CuF2 (space group Pna21) was studied in r2SCAN, where its calculated density equals 4.97 g/cm3, its energy relative to competing phases equals 13 meV/atom and its cohesion energy equals 3.70 eV atom⁻¹. In the lab, CuF2 (P21/c) shows a density of 4.85 g/cm³ and a cohesive energy of 3.55 eV per atom (heats of formation).
Within r2SCAN, KC8Br (space group Pmmm) is found to have a calculated density of 2.33 g/cm3, an energy relative to competing phases of 39 meV/atom, a cohesion energy of 6.67 eV atom⁻¹ and a DOS at EF of 0.00 per eV per atom.
Within r2SCAN, L21 Co2FeSi is found to have a calculated density of 7.63 g/cm3, an energy relative to competing phases of -54 meV/atom, a cohesion energy of 5.11 eV atom⁻¹ and a DOS at EF of 0.17 per eV per atom.
La3Ga5SnO14 (space group P321, #150) was studied in r2SCAN, where its calculated density equals 6.00 g/cm3, its energy relative to competing phases equals -3 meV/atom and its cohesion energy equals 5.65 eV atom⁻¹.
SrHgPb (space group P63mc, #186) was studied in r2SCAN, where its calculated density equals 8.98 g/cm3, its energy relative to competing phases equals -39 meV/atom, its cohesion energy equals 2.28 eV atom⁻¹ and its DOS at EF equals 0.12 per eV per atom.
Within r2SCAN, SbPO4 (space group P21/m, #11) is found to have a calculated density of 4.29 g/cm3, an energy relative to competing phases of -71 meV/atom and a cohesion energy of 4.91 eV atom⁻¹. As measured, SbPO4 (P21/m) has a density of 4.45 g/cm³ (X-ray density).
B2SO6 (space group C2, #5) was studied in r²SCAN+rVV10, where its calculated density equals 2.52 g/cm3, its energy relative to competing phases equals 29 meV/atom and its cohesion energy equals 5.62 eV atom⁻¹.
Within PBE, Hf(SeO3)2 (space group P21/c, #14) is found to have a calculated density of 4.72 g/cm3, an energy relative to competing phases of -74 meV/atom and a cohesion energy of 5.06 eV atom⁻¹.
Within r2SCAN, TiCo3 (space group I4/mmm, #139) is found to have a calculated density of 7.88 g/cm3, an energy relative to competing phases of 75 meV/atom, a cohesion energy of 4.85 eV atom⁻¹ and a DOS at EF of 0.82 per eV per atom.
Cs2NaVO4 (space group P21/m, #11) was studied in r2SCAN, where its calculated density equals 4.33 g/cm3 and its cohesion energy equals 4.69 eV atom⁻¹.
Nb2Mo2O11 (space group Imm2) was studied in r²SCAN+rVV10, where its calculated density equals 4.70 g/cm3 and its cohesion energy equals 6.24 eV atom⁻¹.
Within r2SCAN, Li2PtO3 (space group C2/m, #12) is found to have a calculated density of 7.67 g/cm3, an energy relative to competing phases of -78 meV/atom and a cohesion energy of 4.39 eV atom⁻¹.
TlNiCoSe2 (space group P4/nmm, #129) was studied in r2SCAN, where its calculated density equals 7.76 g/cm3, its energy relative to competing phases equals 54 meV/atom, its cohesion energy equals 3.59 eV atom⁻¹ and its DOS at EF equals 0.50 per eV per atom.
Rb2AgGaBr6 (space group I4/m, #87) was studied in r²SCAN+rVV10, where its calculated density equals 4.61 g/cm3, its energy relative to competing phases equals 52 meV/atom and its cohesion energy equals 2.93 eV atom⁻¹.
Within r2SCAN, RaBaPo2 (space group Fd-3m) is found to have a calculated density of 6.66 g/cm3, an energy relative to competing phases of 2 meV/atom and a cohesion energy of 3.79 eV atom⁻¹.
CuFe2O4 (space group P4122, #91) was studied in r2SCAN, where its calculated density equals 5.44 g/cm3, its energy relative to competing phases equals 32 meV/atom and its cohesion energy equals 4.91 eV atom⁻¹. Experimentally, CuFe2O4 (spinel) has a density of 5.42 g/cm³ (293 K).
Mg3SbBr3 (space group Pm-3m, #221) was studied in r²SCAN+rVV10, where its calculated density equals 4.00 g/cm3, its energy relative to competing phases equals 95 meV/atom and its cohesion energy equals 2.99 eV atom⁻¹.
La2Sb (space group I4/mmm, #139) was studied in r²SCAN+rVV10, where its calculated density equals 6.81 g/cm3, its energy relative to competing phases equals -36 meV/atom, its cohesion energy equals 4.84 eV atom⁻¹ and its DOS at EF equals 0.91 per eV per atom. In the lab, La2Sb (I4/mmm) shows a density of 6.87 g/cm³ (298 K, X-ray density).
BaMnFe3O7 (space group P21/c, #14) was studied in r²SCAN+U, where its calculated density equals 4.89 g/cm3.
Within r²SCAN+rVV10, hollandite RbRu4O8 is found to have a calculated density of 6.65 g/cm3, an energy relative to competing phases of -37 meV/atom, a cohesion energy of 5.17 eV atom⁻¹ and a DOS at EF of 0.30 per eV per atom.
NaCo5O8 (space group R-3m, #166) was studied in PBE, where its calculated density equals 5.34 g/cm3, its energy relative to competing phases equals 125 meV/atom, its cohesion energy equals 4.67 eV atom⁻¹ and its DOS at EF equals 0.54 per eV per atom.
Within r²SCAN+rVV10, Na2ZnPb (space group Cmcm, #63) is found to have a calculated density of 5.00 g/cm3, an energy relative to competing phases of 42 meV/atom, a cohesion energy of 1.91 eV atom⁻¹ and a DOS at EF of 0.12 per eV per atom.
TiV2S4 (space group Pmna, #53) was studied in r2SCAN, where its calculated density equals 3.94 g/cm3, its energy relative to competing phases equals 22 meV/atom and its cohesion energy equals 5.10 eV atom⁻¹.
Li2BeF4 (space group I-42m, #121) was studied in rev-vdW-DF2, where its calculated density equals 2.13 g/cm3 and its energy relative to competing phases equals 17 meV/atom.